[PBEsol+DMFT] SnNiRu2 (P4/mmm): electronic heat capacity coefficient = 9.116 mJ/(mol K²)